1. V3Nb3Ir2 in R32: DFT-PBEsol unit cell volume (hexagonal axes) 360.5 Å³, number of formula units Z 3, volume per atom 15.02 Å³
2. monoclinic In3GaSbAs3 in Pm, No. 6: DFT-PBE unit cell volume 237.8 Å³, number of formula units Z 1
3. rhombohedral MgCd2Hg2Se5 in R3m, No. 160: DFT (LDA) volume of the unit cell (hexagonal axes) 823.7 Å³, number of formula units Z 3
4. tetragonal BaPd2P2 in I4/mmm, No. 139: DFT-PBEsol unit-cell volume 183.1 Å³, number of atoms in the cell 10, volume per atom 18.30 Å³
5. GaSi5 in P-3m1: DFT (LDA) cell volume (Z = 1) 87.93 Å³, volume per atom 14.65 Å³
6. tetragonal VAu3 in P4/nmm, No. 129: PET-OMAD-S (machine-learned potential) volume of the unit cell (8 atoms) 128.1 Å³
7. LaPb3 in Pm-3m: DFT (LDA) cell volume 112.4 Å³, number of formula units Z 1
8. TaPd2Al in P4/mmm: PET-OMat-S (machine-learned potential) unit cell volume 61.39 Å³, number of atoms in the cell 4
9. Cu2STe in P-4m2: SCAN cell volume 80.88 Å³, number of formula units Z 1
10. cubic VGe3 in Pm-3n, No. 223: DFT-PBEsol unit-cell volume 126.4 Å³, number of formula units Z 2
11. rhombohedral Mg3Ni3MnO8 in R-3m, No. 166: r2SCAN+U unit cell volume (hexagonal axes) 437.0 Å³, number of formula units Z 3
12. trigonal LuRh3Tl2 in P-3m1, No. 164: DFT-r2SCAN unit-cell volume 212.3 Å³, number of atoms in the cell 12
13. cubic Ba2BiZnO6 in Fm-3m, No. 225: DFT-r2SCAN unit cell volume 572.8 Å³, number of atoms in the cell 40
14. tetragonal Zr4CrZn3 in P4/mmm, No. 123: DFT-r2SCAN conventional cell volume 146.6 Å³, number of formula units Z 1
15. orthorhombic TaPt2Al5 in Fmmm, No. 69: MS0 conventional cell volume (Z = 4) 480.5 Å³, volume per atom 15.02 Å³
16. tetragonal CaB2C2 in I4/mcm, No. 140: PBEsol+D3(BJ) cell volume 201.7 Å³, number of atoms in the cell 20, volume per atom 10.09 Å³
17. half-Heusler LiZnN: DFT-PBE conventional cell volume (Z = 4) 119.2 Å³
18. WSn2 in Fddd: DFT-HSE06 volume of the conventional unit cell (48 atoms) 990.8 Å³
19. orthorhombic CoAsS in Pca21, No. 29: DFT-r2SCAN cell volume (12 atoms) 172.0 Å³
20. hexagonal NiS: HSE06+D3 (remark: D3 may have made this false) conventional cell volume 56.00 Å³, number of formula units Z 2, volume per atom 14.00 Å³
21. tetragonal La2PtAu in P4/mmm, No. 123: HISS unit cell volume 103.5 Å³, number of formula units Z 1
22. tetragonal Ni6GaSn in P4/mmm, No. 123: DFT-r2SCAN volume of the conventional unit cell 94.64 Å³, number of atoms in the cell 8, volume per atom 11.83 Å³
23. Lu3In3SiF22 in Fm-3m: DFT-r2SCAN volume of the conventional unit cell 3786 Å³, number of formula units Z 8
24. tetragonal Ga2Al3P5 in I-4m2, No. 119: r2SCAN+SOC unit cell volume 408.8 Å³, number of formula units Z 2, volume per atom 20.44 Å³
25. cubic LuIr7 in Fm-3m, No. 225: DFT-PBE unit cell volume 487.7 Å³, number of atoms in the cell 32
26. orthorhombic Y5Sc in Amm2, No. 38: DFT-r2SCAN unit cell volume (12 atoms) 386.8 Å³
27. tetragonal VMoO5 in P4/n, No. 85: PBE+U volume of the unit cell (14 atoms) 209.7 Å³
28. orthorhombic Na4In2O in Cmmm, No. 65: DFT-r2SCAN unit cell volume 334.0 Å³, number of atoms in the cell 14, volume per atom 23.86 Å³
29. monoclinic Cs4SnO4 in C2/c, No. 15: MACE-MPA-0 (machine-learned potential) unit cell volume 985.2 Å³, number of atoms in the cell 36
30. hexagonal LiCuSe in P63/mmc, No. 194: DFT-r2SCAN unit-cell volume (6 atoms) 101.9 Å³, volume per atom 16.99 Å³
31. RbH2SI in Pmma: DFT-PBEsol cell volume V (Z = 2) 311.7 Å³
32. monoclinic Ga5AlP6 in Pm, No. 6: PET-OMat-S (machine-learned potential) unit-cell volume (Z = 1) 250.4 Å³